First-principles data

With r²SCAN, we obtain for Ti2CuZn8 (C2/m) a number of 3d electrons per titanium atom in filled states of 3.3, an occupied Ti 3d band centre relative to E_F of -1.55 eV, a number of 3d electrons per copper atom in filled states of 9.8, an occupied Cu 3d band centre relative to E_F of -3.39 eV, a number of 3d electrons per zinc atom in filled states of 10 and an occupied Zn 3d band centre relative to E_F of -7.70 eV.
Calculations on a Ta2Nb3Mo2(11-20) slab (R-3m, no. 166) with r²SCAN yield a specific surface energy of 2.56 J/m².
With r²SCAN, we obtain for MgGa6Sn2 (C2/m, no. 12) a theoretical density of 6.15 g/cm^3.
With r²SCAN, we obtain for ScPd14Cu (P4/mmm, no. 123) a plasma energy ħω_p of 4.75 eV, a root-mean-square Fermi velocity of 3.37 ×10⁵ m/s, a ρλ of 8.96 ×10⁻¹⁶ Ω m², a minimum unscreened plasma frequency of 4.23 eV, a maximum plasma energy ħω_p of 4.99 eV and an electrical resistivity times electron mean free path (ρ·λ) for transport along the best axis of 8.39 ×10⁻¹⁶ Ω m².
Calculations on Sc2YAlO6 (R-3, no. 148) with LDA yield a calculated energy band gap of 4.26 eV.
Calculations on Rb2V3Cl8 (C2/m, no. 12) with r²SCAN+U+rVV10 yield a total magnetic moment per atom of 0.23 μB/atom.
Calculations on Fm-3m CsH(111) on C2/c NdNbO4(22-1) with r²SCAN+rVV10 yield a work of separation of 0.22 J/m², a shortest interfacial contact distance of 2.93 Å and an interface dipole potential of -0.84 eV.
With GGA-PBEsol, we obtain for GaAl3As2Sb2 (P3m1, no. 156) a lowest zone-center optical phonon frequency (negative if imaginary) of 41.44 cm-1.
Calculations on Sc5Ag4Al (P4/mmm) with HSE (remark: doubtful: the average over energy may be far from the value at the Fermi level itself, and can even change the other way) yield a near-Fermi-level density of states (DOS, window half-width ≈ 0.2 eV) of 0.530 states/eV per atom.
Calculations on AuGeP (C2, no. 5) with r²SCAN yield an elastic stiffness constant C11 of 101 GPa, an elastic stiffness constant C12 of 59.1 GPa, an elastic stiffness constant C13 of 79.2 GPa, an elastic stiffness constant C22 of 236 GPa, an elastic stiffness constant C23 of 70.5 GPa and an elastic stiffness constant C33 of 174 GPa.
Calculations on beta-SrCN2 with HSE yield a calculated minimum vertical gap between the valence and conduction bands of 5.42 eV.
Calculations on the (100) surface of Co3SnB (Pm-3m) (ending in CoSn over Co2B and, on the other side, ending in Co2B over CoSn) with r²SCAN yield an avg. surface energy γ_s of 1.71 J/m² and a mean tensile surface stress τ (in-plane average) of 1.9 N/m.
Calculations on LiCa2FeN2 (P42/mnm, no. 136) with r²SCAN yield an E_form of -0.76 eV per atom.
Calculations on electrons in Rb2P3 (Fmmm, no. 69) with r²SCAN + spin-orbit coupling (remark: The undoped crystal's own electrons and holes change the coefficient by 10 μV/K or more up to 10¹⁸ per cm³ at 900 K, and the second set's often at heavier doping and lower temperature too. Those values hang on the gap, and on giving electrons and holes the same relaxation time. r2SCAN usually makes a gap too narrow. HSE06 gives these bands a gap of 1.35 eV) yield a peak τ-scaled power factor σS²/τ at 300 K of 5.0 ×10¹⁰ W/(m K² s), a peak τ-scaled power factor σS²/τ at 600 K of 13 ×10¹⁰ W/(m K² s) and a peak τ-scaled power factor σS²/τ at 900 K of 22 ×10¹⁰ W/(m K² s).
Calculations on Ta3Zn3C (Fd-3m) with r²SCAN yield a shortest Ta–C bond length of 2.16 Å and a smallest zinc–zinc separation d_min of 2.52 Å.
With HSE, we obtain for CeCoO3 (Cmcm, no. 63) a calculated minimum vertical gap between the valence and conduction bands of 2.19 eV.
Calculations on V(PO4)F (P-1, no. 2) with r²SCAN+U yield a phosphorus electric field gradient (V_zz) of 1.48 ×10²¹ V/m², an EFG asymmetry (P) of 0.62, a fluorine electric field gradient (V_zz) of -4.03 ×10²¹ V/m² and an EFG asymmetry (F) of 0.48.
With DD-RSH-CAM, we obtain for LiAgGa2S4 (I-4, no. 82) a calculated width of the largest electronic gap close to E_F of 3.737 eV and a calculated highest occupied to lowest unoccupied eigenvalue gap of 3.737 eV.
With r²SCAN, we obtain for Y4S3 (C2/m, no. 12) a mean Bader charge on yttrium atoms of 1.35 e and a mean Bader charge on sulfur atoms of -1.80 e.
With r²SCAN, we obtain for CaYCu2 (Fm-3m, no. 225) a DOS at E_F of 0.71 per eV per atom.
Calculations on an interstitial hydrogen atom in beta-GaAlO3 (in the growth regime where the defect forms most readily) with r²SCAN with HSE06 band edges (remark: further charges may be stable) yield a formation energy ΔE_f with the Fermi level at the center of the bandgap of 0.64 eV.
Calculations on K9Y3Si12O32F2 (P-1, no. 2) with r²SCAN yield an elastic stiffness constant C44 of 43.5 GPa, an elastic stiffness constant C55 of 25.1 GPa, an elastic stiffness constant C66 of 33.5 GPa, an elastic stiffness constant C14 of 3.7 GPa, an elastic stiffness constant C15 of -0.3 GPa and an elastic stiffness constant C16 of 1.8 GPa.
Calculations on hcp Ru (P63/mmc, no. 194) (T = 300 K) with r²SCAN yield a percentage ratio of third-order to harmonic forces under classical thermal sampling of 12, a percent of heat-carrying phonon scattering due to four-phonon processes of 12 and a 100 × κ_C/(κ_P + κ_C) of 0.00.
Calculations on a neutral interstitial hydrogen atom in Ca2Mg5Y (I4/mmm, no. 139) (32-atom supercell, referenced to the pure elements) with GGA-PBEsol yield an E_f of -0.60 eV.
Calculations on CS2 (Cmce, no. 64) (P = 4 GPa) with r²SCAN+D3(BJ) yield a Voigt–Reuss–Hill shear modulus of 8.82 GPa, a Young's modulus E in the Hill approximation of 23.94 GPa and an isotropic Poisson ratio (VRH) of 0.357.
Calculations on fluorite-type AuIn2 with r²SCAN yield an optical absorption per unit volume of a small spherical particle in water between 400 and 700 nm of 8.3 μm²/μm³ and an optical absorption per unit volume of a small spherical particle in water between 700 and 1350 nm of 4.5 μm²/μm³.
Calculations on an AgMgNiF6(0 1 0) slab (C2/c, no. 15) (outermost layer Mg, subsurface 2 F and NiF2) with r²SCAN+U yield an azimuthally averaged tensile surface stress of -0.2 N/m.
Calculations on Pb7Bi3O2 (I4/mmm, no. 139) with HSE yield a volume of 28.2 Å^3/atom.
With r²SCAN, we obtain for YCuZnAs2 (P3m1, no. 156) (remark: without LO-TO splitting) a highest-frequency Γ mode without LO–TO splitting of 218 cm-1.
Calculations on Ti2CoAl3 (P63/mmc, no. 194) with r²SCAN yield a plasma energy ħω_p of 2.48 eV, a root-mean-square Fermi velocity of 2.88 ×10⁵ m/s, a ρλ of 23.9 ×10⁻¹⁶ Ω m², a minimum unscreened plasma frequency of 2.41 eV, a maximum plasma energy ħω_p of 2.63 eV and an electrical resistivity times electron mean free path (ρ·λ) for transport along the best axis of 23.3 ×10⁻¹⁶ Ω m².
Calculations on I4/mmm In(110) on P-31m BaSb2O6(10-12) with r²SCAN+rVV10 (remark: this method failed a lab check: work of separation) yield a work of separation of 1.33 J/m².
Calculations on In3ThCl7 (Cm, no. 8) with r²SCAN+rVV10 yield a mean Bader charge on indium atoms of 0.81 e, a mean Bader charge on thorium atoms of 2.61 e and a mean Bader charge on chlorine atoms of -0.72 e.